- gallium tantalate (GaTaO4) (space group #30): DFT (r2SCAN) largest Pockels coefficient 5.19 pm/V, largest n3r 49.2 pm/V, largest n3r over the permittivity along the field 2.53 pm/V
- BO6Sc3 (space group #36): DFT (r2SCAN) largest Pockels coefficient 2.12 pm/V, largest n3r 17.8 pm/V, largest n3r over the permittivity along the field 1.07 pm/V
- CaBiO3 (space group R3): DFT (r2SCAN) largest Pockels coefficient 4.63 pm/V, largest n3r 41.9 pm/V, largest n3r over the permittivity along the field 2.90 pm/V
- CaAl2Si2O8 (space group P21): DFT (r2SCAN) largest Pockels coefficient 0.54 pm/V, largest n3r 2.16 pm/V, largest n3r over the permittivity along the field 0.31 pm/V
- Nd4O4Se3 (space group #38): DFT (r2SCAN) largest Pockels coefficient 8.37 pm/V, largest n3r 264 pm/V, largest n3r over the permittivity along the field 22.8 pm/V
- Ag2BeGeSe4 (space group I-4): DFT (r2SCAN) largest Pockels coefficient 6.73 pm/V, largest n3r 153 pm/V, largest n3r over the permittivity along the field 14.4 pm/V